Computed values

compound; symmetry; case; theory; remark; result
Ag2Ga2TeS3; C2; -; Boltzmann equation in r²SCAN; -; "BTE-calculated mean phonon thermal conductivity κ_ph at room temperature using the r²SCAN functional 0.64 W/m·K; lattice contribution to the thermal conductivity along the least conducting axis at room temperature, calculated by solving the BTE with the r²SCAN functional 0.57 W/m·K; κ_L,max/κ_L,min at room temperature (r2SCAN, BTE) 1.28; mean phonon Γ/ω at room temperature (r2SCAN BTE) 4.38 %; fractional contribution of intermode tunnelling to κ_ph at room temperature from the phonon Boltzmann equation in r2SCAN 18.84 %"
Cu10Mn3S8; Cc; temperature: 300; Boltzmann equation in r²SCAN; without scattering by spins; BTE-calculated mean phonon thermal conductivity κ_ph at room temperature using the r²SCAN functional 1.00 W/m·K
PtVB5As2P4O26; P2; temperature: 300; Boltzmann equation in r²SCAN; -; "BTE-calculated mean phonon thermal conductivity κ_ph at room temperature using the r²SCAN functional 10.96 W/m·K; lattice thermal conductivity along the least conductive direction at room temperature (r2SCAN) 3.89 W/m·K; lattice thermal conductivity anisotropy κ_max/κ_min at room temperature (r2SCAN) 3.8; r2SCAN average phonon linewidth-to-frequency ratio at room temperature 0.8 %; fractional contribution of intermode tunnelling to κ_ph at room temperature from the phonon Boltzmann equation in r2SCAN 4.84 %"
Be2SiO4; Pc; temperature: 300; Boltzmann equation in r²SCAN; -; "BTE-calculated mean phonon thermal conductivity κ_ph at room temperature using the r²SCAN functional 77.30 W/m·K; lattice contribution to the thermal conductivity along the least conducting axis at room temperature, calculated by solving the BTE with the r²SCAN functional 60.34 W/m·K; κ_L,max/κ_L,min at room temperature (r2SCAN, BTE) 1.59; mean phonon Γ/ω at room temperature (r2SCAN BTE) 0.33 %; fractional contribution of intermode tunnelling to κ_ph at room temperature from the phonon Boltzmann equation in r2SCAN 0.23 %"
ZrGeO4; I41/amd; temperature: 300; Boltzmann equation in r²SCAN; -; "BTE-calculated mean phonon thermal conductivity κ_ph at room temperature using the r²SCAN functional 13.95 W/m·K; lattice contribution to the thermal conductivity along the least conducting axis at room temperature, calculated by solving the BTE with the r²SCAN functional 13.07 W/m·K; κ_L,max/κ_L,min at room temperature (r2SCAN, BTE) 1.20; mean phonon Γ/ω at room temperature (r2SCAN BTE) 1.37 %; fractional contribution of intermode tunnelling to κ_ph at room temperature from the phonon Boltzmann equation in r2SCAN 3.66 %"
AgCuZnSiTe4; I-4; temperature: 300; Boltzmann equation in r²SCAN+rVV10; -; "BTE-calculated mean phonon thermal conductivity κ_ph at room temperature using the r²SCAN functional 3.30 W/m·K; lattice contribution to the thermal conductivity along the least conducting axis at room temperature, calculated by solving the BTE with the r²SCAN functional 3.14 W/m·K; κ_L,max/κ_L,min at room temperature (r2SCAN, BTE) 1.07; mean phonon Γ/ω at room temperature (r2SCAN BTE) 1.84 %; fractional contribution of intermode tunnelling to κ_ph at room temperature from the phonon Boltzmann equation in r2SCAN 2.76 %"
BeAl2SiO6; P42/nmc; temperature: 300; Boltzmann equation in r²SCAN; -; "BTE-calculated mean phonon thermal conductivity κ_ph at room temperature using the r²SCAN functional 38.59 W/m·K; lattice thermal conductivity along the least conductive direction at room temperature (r2SCAN) 25.2 W/m·K; κ_L,max/κ_L,min at room temperature (r2SCAN, BTE) 1.79; mean phonon Γ/ω at room temperature (r2SCAN BTE) 0.47 %; fractional contribution of intermode tunnelling to κ_ph at room temperature from the phonon Boltzmann equation in r2SCAN 2.68 %"
Pd3Pt5Se8; Pm; temperature: 300, grain: 50; Boltzmann equation in r²SCAN; -; "BTE-calculated mean phonon thermal conductivity κ_ph at room temperature using the r²SCAN functional 11.93 W/m·K; lattice contribution to the thermal conductivity along the least conducting axis at room temperature, calculated by solving the BTE with the r²SCAN functional 10.45 W/m·K; κ_L,max/κ_L,min at room temperature (r2SCAN, BTE) 1.29; mean phonon Γ/ω at room temperature (r2SCAN BTE) 0.48 %; fractional contribution of intermode tunnelling to κ_ph at room temperature from the phonon Boltzmann equation in r2SCAN 0.97 %; direction-averaged κ_L (r2SCAN, 300 K, 50 nm grains) 3.6 W/m·K"
LiGaTeS; Pna21; temperature: 300; Boltzmann equation in r²SCAN; -; "BTE-calculated mean phonon thermal conductivity κ_ph at room temperature using the r²SCAN functional 5.38 W/m·K; lattice contribution to the thermal conductivity along the least conducting axis at room temperature, calculated by solving the BTE with the r²SCAN functional 4.88 W/m·K; κ_L,max/κ_L,min at room temperature (r2SCAN, BTE) 1.29; mean phonon Γ/ω at room temperature (r2SCAN BTE) 1.70 %; fractional contribution of intermode tunnelling to κ_ph at room temperature from the phonon Boltzmann equation in r2SCAN 1.53 %"
Dy3BiO3; P-1; temperature: 300; Boltzmann equation in r²SCAN; -; "BTE-calculated mean phonon thermal conductivity κ_ph at room temperature using the r²SCAN functional 3.74 W/m·K; lattice contribution to the thermal conductivity along the least conducting axis at room temperature, calculated by solving the BTE with the r²SCAN functional 2.18 W/m·K; κ_L,max/κ_L,min at room temperature (r2SCAN, BTE) 2.13; r2SCAN average phonon linewidth-to-frequency ratio at room temperature 1.1 %"